Computed values

## NbP (001) [I41md]/GeS2 (001) [P21/c] interface
r2SCAN+rVV10 results
shortest distance across: 2.37 Å

## NiSi (011) [Pnma]/Ba3P14 (010) [P21/c] interface
r2SCAN+rVV10 results
shortest distance across: 2.22 Å
interface dipole: 0.760 eV

## Pt (100) [Fm-3m]/Ba3In2O6 (001) [I4/mmm] interface
r2SCAN+rVV10 results
shortest distance across: 2.10 Å
interface dipole: 2.81 eV

## CeO2 (111) [Fm-3m]/Si (111) [Fd-3m] interface
r2SCAN+rVV10 results
shortest distance across: 1.66 Å